{"compound": "Ga2LaZn2", "space_group": "Fmmm", "method": "PET-OMat-S (machine-learned potential)", "cell volume V [Å³]": 401.7, "number of atoms in the cell": 20}
{"compound": "CdGe3Rh2", "space_group": "Fmm2", "method": "AM05", "cell volume V (24 atoms) [Å³]": 388.9, "volume per atom [Å³]": 16.20}
{"compound": "BiS2Sc4", "space_group": "Pnma", "method": "r2SCAN meta-GGA", "cell volume V (Z = 4) [Å³]": 581.6}
{"compound": "BiLiSe2", "space_group": "P41212", "method": "r2SCAN+rVV10", "cell volume V (Z = 4) [Å³]": 386.1}
{"compound": "Ag7Ir", "space_group": "Fm-3m", "method": "optB86b-vdW", "cell volume V (32 atoms) [Å³]": 532.0}
{"compound": "CTi", "space_group": "P63mc", "method": "DFT-LDA", "cell volume V [Å³]": 89.85, "number of formula units Z": 4}
{"compound": "green phase BaCuO5Yb2", "method": "DFT-LDA", "cell volume V [Å³]": 451.8, "number of formula units Z": 4}
{"compound": "β-AlCaF5", "method": "r2SCAN meta-GGA", "cell volume V [Å³]": 360.4, "number of formula units Z": 4}
{"compound": "YInBN3", "space_group": "C2/m", "method": "GGA-PBEsol", "cell volume V (Z = 4) [Å³]": 296.0, "volume per atom [Å³]": 12.34}
{"compound": "InBP2", "space_group": "P3m1", "method": "GGA-PBE", "cell volume V [Å³]": 74.81, "number of atoms in the cell": 4}
{"compound": "C18H14ClNO4", "space_group": "P-1", "method": "r2SCAN+rVV10", "cell volume V [Å³]": 738.0, "number of atoms in the cell": 76}
{"compound": "HgSeTe3Zn3", "space_group": "Cm", "method": "PET-MAD-S 1.6 (machine-learned potential)", "cell volume V [Å³]": 459.1, "number of formula units Z": 2}
{"compound": "double perovskite Ba2CoO6Re", "method": "r2SCAN+U", "cell volume V [Å³]": 530.4, "number of atoms in the cell": 40}
{"compound": "IrPdSi2", "space_group": "Pmc21", "method": "r2SCAN+rVV10", "cell volume V (8 atoms) [Å³]": 115.2}
{"compound": "CaBi2S4", "space_group": "R-3m", "method": "rVV10", "cell volume V (hexagonal axes, Z = 3) [Å³]": 545.1}
{"compound": "Au2RuO5", "space_group": "Cmmm", "method": "r2SCAN meta-GGA", "cell volume V [Å³]": 469.8, "number of atoms in the cell": 32, "volume per atom [Å³]": 14.68}
{"compound": "IrMo6Pt", "space_group": "P4/mmm", "method": "DFT-LDA", "cell volume V (Z = 1) [Å³]": 118.1}
{"compound": "O8S2Th", "space_group": "P4/nnc", "method": "r2SCAN meta-GGA", "cell volume V (22 atoms) [Å³]": 329.6}
{"compound": "WMoCr2C2", "space_group": "Pm", "method": "SevenNet-l3i5 (machine-learned potential)", "cell volume V [Å³]": 68.15, "number of atoms in the cell": 6}
{"compound": "Co4CuNi3", "space_group": "P2/m", "method": "GGA-PBEsol", "cell volume V (Z = 1) [Å³]": 83.92}
{"compound": "HfTe10Ti4", "space_group": "P-3m1", "method": "r2SCAN+D4", "cell volume V [Å³]": 425.9, "number of formula units Z": 1}
{"compound": "Cd2LaZn3", "space_group": "P6/mmm", "method": "r2SCAN meta-GGA", "cell volume V [Å³]": 123.0, "number of formula units Z": 1}
{"compound": "AlCo3NiSi3", "space_group": "P1", "method": "r2SCAN meta-GGA", "cell volume V (Z = 1) [Å³]": 86.96}
{"compound": "CaPt2ScTi", "space_group": "I-4m2", "method": "r2SCAN meta-GGA", "cell volume V [Å³]": 212.0, "number of atoms in the cell": 10}